Computed values

With r2SCAN meta-GGA, we obtain for Ca2H3Br (P-3m1) (at 300 K) a size of cubic forces relative to harmonic forces in per cent for classical thermal motion of 18.

With r²SCAN+rVV10, we obtain for tetragonal Sr2SnBi2 (P4/mbm) a principal component of the electric field gradient at the strontium site of 2.39 ×10²¹ V/m², a (Vxx − Vyy)/Vzz at the Sr site of 0.18, a Sr quadrupolar coupling magnitude of 17.7 MHz, a highest nuclear quadrupole resonance frequency of strontium of 2.94 MHz, a principal component of the electric field gradient at the tin site of -19.6 ×10²¹ V/m² and a (Vxx − Vyy)/Vzz at the Sn site of 0.00.

Calculations on Ca6Ni2Sn (Immm) with r2SCAN meta-GGA yield an average volume per atom of 28.0 Å^3/atom.

With r2SCAN meta-GGA, we obtain for orthorhombic Sm2GaSbO7 (Imma) (remark: 4f levels left out) an E_above_hull of 5 meV atom⁻¹, a crystal density of 7.28 g/cm³ and a heat of formation with spin-orbit effects included of -2.765 eV atom⁻¹.

With r²SCAN+rVV10 with HSE06 band edges, we obtain for monoclinic PbTi3O7(100) on cubic GaSb(110) a barrier height for holes going from the film to the substrate of -2.26 eV and a barrier height for electrons going from the substrate to the film of 0.410 eV.

With r2SCAN meta-GGA, we obtain for a (203)-oriented surface of orthorhombic Fe2Ni (Pnma) a work function φ of 4.52 eV.

Calculations on tetragonal CrGe2 (I4/mmm) with HSE06 hybrid DFT yield a lowest optical phonon frequency at Γ (imaginary shown as negative) of 196.1 cm⁻¹.

With DFT (PBEsol), we obtain for trigonal GeSn5C2 (P3m1) an average volume per atom of 22.1 Å^3/atom.

With r2SCAN meta-GGA, we obtain for orthorhombic Pd6Cu5S (Immm) a Drude plasma energy ħΩ_p of 3.06 eV, a vF,rms of 3.74 ×10⁵ m/s, a resistivity–mean free path product (ρλ) of 20.5 ×10⁻¹⁶ Ω m², a minimum plasma frequency of 2.84 eV, a largest intraband plasma frequency of 3.27 eV and an electrical resistivity times electron mean free path (ρ·λ) for transport along the best axis of 18.4 ×10⁻¹⁶ Ω m².

Calculations on rhombohedral MgCd4S3Te2 (R3m) (-1.5% [0001] uniaxial strain) with MACE-MPA-0+D3(BJ) (machine-learned potential) yield an average volume per atom of 28.6 Å^3/atom.

Calculations on orthorhombic Tb8CrTe13Cl (Cmc2_1) with r2SCAN meta-GGA yield a shear modulus of 32 GPa and an elastic modulus (E) of 82 GPa.

Calculations on InSiTe (R-3m) (bands: hse06, direction: fastest, kelvin: 300, field: 20, length: 50, height: 0.3) with ensemble Monte Carlo (on r²SCAN's valleys corrected by HSE06, with an input set by hand) (remark: with an input chosen by hand) yield a MC-simulated electron mobility μn along the applied field of 500 cm2/V·s.

With r2SCAN meta-GGA, we obtain for tetragonal ZnAlBS4 (I-4) a conduction-band Fröhlich electron–phonon coupling constant of 0.825, an e⁻ polaron binding energy of 38 meV, a polaronic electron mass of 0.59 m_0, a hole polaron coupling constant (Froehlich alpha) of 1.33, a binding energy of the hole polaron of 62 meV and a m* (hole polaron) of 1.6 m_0.

Calculations on trigonal Hf2NbC3 (P-3m1) with PBEsol with spin–orbit coupling yield a (1/ρ)(dρ/dT) at 300 K of 0.47 % per K, an electrical resistivity at 77 K of 2.0 μΩ-cm, a resistivity of a 8 nm nanowire along the most favorable of the three axes at 300 K of 41 μΩ-cm, a current-weighted electron mean free path at 300 K of 6.5 nm, a Drude relaxation time at 300 K of 9.9 fs and an electronic heat conductivity λe at 300 K by the Wiedemann–Franz–Lorenz law of 33 W/m·K.

With r2SCAN meta-GGA, we obtain for monoclinic Au8Zn2Sn (C2/m) a principal component of the electric field gradient at the zinc site of 3.03 ×10²¹ V/m², a (Vxx − Vyy)/Vzz at the Zn site of 0.28, a Zn quadrupolar coupling magnitude of 8.93 MHz, a highest nuclear quadrupole resonance frequency of zinc of 2.64 MHz, a principal component of the electric field gradient at the tin site of -12.0 ×10²¹ V/m² and a (Vxx − Vyy)/Vzz at the Sn site of 0.61.

With r²SCAN+rVV10, we obtain for amorphous 19Al2O3–8.3GeO2–72.6TeO2 (mol%) (remark: a learned potential made the glass) a harmonic phonon specific heat at 100 K of 0.195 J g⁻¹ K⁻¹, a harmonic phonon specific heat at 150 K of 0.277 J g⁻¹ K⁻¹, a harmonic phonon specific heat at 200 K of 0.342 J g⁻¹ K⁻¹, a harmonic phonon specific heat at 250 K of 0.393 J g⁻¹ K⁻¹, a harmonic phonon specific heat at 300 K of 0.431 J g⁻¹ K⁻¹ and a harmonic phonon specific heat at 400 K of 0.483 J g⁻¹ K⁻¹.